{"compound": "Y4C7", "space_group": "P21/c", "method": "r2SCAN", "K_0 [GPa]": 118}
{"compound": "Nd2Cu2O5", "space_group": "P42/m", "method": "r2SCAN+U", "K_0 [GPa]": 151}
{"compound": "Cs2CuCl4 (caesium tetrachlorocuprate)", "space_group": "Pnma", "measured": "bulk modulus 15 GPa", "method": "SCAN", "K_0 [GPa]": 15}
{"compound": "Ba2Zn", "space_group": "I4/mmm", "method": "r2SCAN+rVV10", "K_0 [GPa]": 16}
{"compound": "ScHfRhIr", "space_group": "F-43m", "method": "r2SCAN", "K_0 [GPa]": 185}
{"compound": "Mg3Sc2GeS4", "space_group": "C2/m", "method": "r2SCAN", "K_0 [GPa]": 80}
{"compound": "RbNaMg2Bi2", "space_group": "P4mm", "method": "PBEsol", "K_0 [GPa]": 18}
{"compound": "YZrPd6", "space_group": "P4/mmm", "method": "r2SCAN", "K_0 [GPa]": 159}
{"compound": "InGa3P2Bi2", "space_group": "Amm2", "method": "SevenNet-0 (machine-learned potential)", "remark": "doubtful: it relaxed to a cell whose proportions differ from the given one's by over 8%", "K_0 [GPa]": 39}
{"compound": "CuAgAu", "space_group": "C2/m", "method": "r2SCAN", "K_0 [GPa]": 134}
{"compound": "EuCd2", "space_group": "Imma", "method": "r2SCAN", "K_0 [GPa]": 40}
{"compound": "TiAg2", "space_group": "P4/nmm", "method": "r2SCAN", "K_0 [GPa]": 109}